First-principles data

Within r2SCAN+rVV10, Sm(SeO3)Cl (Pnma) is found to have a unit cell volume of 457.0 Å³ and a number of formula units Z of 4.
Within vdW-DF-cx, Th3P4-type La3Se4 is found to have a unit cell volume of 724.4 Å³, a number of formula units Z of 4 and a volume per atom of 25.87 Å³.
Within MACE-MPA-0 (machine-learned potential), orthorhombic Cs2Pd3Se4 (Fmmm) is found to have a unit cell volume (36 atoms) of 1086 Å³.
Within DFT (r2SCAN), Ba5Pd2Zn5 (C2/m) is found to have a unit cell volume of 757.0 Å³ and a number of atoms in the cell of 24.